Calculated properties

When Zn2PI (space group P3m1, #156) is calculated with rSCAN, the volume of the unit cell (4 atoms) is 104.7 Å³.

When FeNa2AtO6 (space group P21/c, #14) is calculated with r2SCAN+U, the conventional cell volume is 233.4 Å³ and the number of formula units Z is 2.

We ran DFT (r2SCAN) on Ga2Be3Si6O18 (space group C2, #5) and found that its unit cell volume is 679.8 Å³ and its number of atoms in the cell is 58.

We ran vdW-DF-cx on Ni2AlIn5 (space group P2/m) and found that its unit-cell volume is 157.9 Å³ and its number of formula units Z is 1.

We ran DFT-LDA on Ge7C (space group Cm, #8) and found that its unit cell volume (Z = 2) is 308.7 Å³ and its volume per atom is 19.29 Å³.

When ZrCuRbSe3 (space group Cmcm, #63) is calculated with MS2, the conventional cell volume is 605.0 Å³, the number of atoms in the cell is 24 and the volume per atom is 25.21 Å³.

We ran LAK on ilmenite-type MgSiO3 and found that its unit-cell volume (hexagonal axes) is 263.4 Å³ and its number of atoms in the cell is 30.

We ran hybrid DFT (HSE06) on SnO(SO4) (space group C2/c) and found that its unit cell volume is 1070 Å³ and its number of atoms in the cell is 84.

We ran hybrid DFT (HSE06) on CuSnP (space group P-62m, #189) and found that its volume of the unit cell is 163.1 Å³ and its number of formula units Z is 3.

When GaZr2N (space group C2/m, #12) is calculated with DFT (PBEsol), the cell volume V (8 atoms) is 125.7 Å³.

We ran hybrid DFT (HSE06) on BeCdZnSe3 (space group Imm2) and found that its unit cell volume is 272.2 Å³ and its number of atoms in the cell is 12.

We ran DFT (r2SCAN) on Ba7Ir2O12(O2) (space group C2) and found that its volume of the conventional unit cell is 767.3 Å³ and its number of atoms in the cell is 46.

We ran DFT (r2SCAN) on Zn3MgGe2Si2N8 (space group P1, #1) and found that its unit cell volume is 174.4 Å³ and its number of formula units Z is 1.

We ran hybrid DFT (HSE06) on Zn3Ba2S5 (space group Cmmm, #65) and found that its cell volume is 508.7 Å³ and its number of atoms in the cell is 20.

When Nd2MgCu2 (space group P4/mbm) is calculated with DFT (r2SCAN), the cell volume V (10 atoms) is 232.7 Å³.

We ran DFT (r2SCAN) on Ag2I3 (space group R-3c, #167) and found that its volume of the unit cell (hexagonal axes) is 968.2 Å³ and its number of atoms in the cell is 30.

When half-Heusler MnCoSb (space group F-43m, #216) is calculated with DFT-LDA, the cell volume is 181.0 Å³, the number of atoms in the cell is 12 and the volume per atom is 15.08 Å³.

When Pd2Sn (space group Pnma) is calculated with DFT (PBEsol), the unit cell volume is 197.3 Å³ and the number of atoms in the cell is 12.

We ran SCAN on rock-salt CrN (space group Fm-3m) (remark: not the ground state; doubtful) and found that its cell volume (Z = 4) is 73.42 Å³ and its volume per atom is 9.177 Å³.

We ran DFT (PBE) on CeRhZn (space group Pnma) and found that its unit cell volume is 234.2 Å³ and its number of formula units Z is 4.

We ran DFT (r2SCAN) on Sn3Pt4SrBa2 (space group P-4m2, #115) and found that its volume of the conventional unit cell (Z = 1) is 256.8 Å³.

We ran DFT (PBE) on NdNi5Sn (space group P63/mmc) and found that its volume of the unit cell is 412.4 Å³ and its number of atoms in the cell is 28.

We ran DFT (r2SCAN) on GaBiO3 (space group C2/c, #15) and found that its unit-cell volume is 480.4 Å³ and its number of formula units Z is 8.

When SrBa2SiCl2 (space group Immm, #71) is calculated with DFT (PBEsol) (remark: doubtful: it relaxed to a cell whose proportions differ from the given one's by over 8%), the unit cell volume is 390.6 Å³ and the number of atoms in the cell is 12.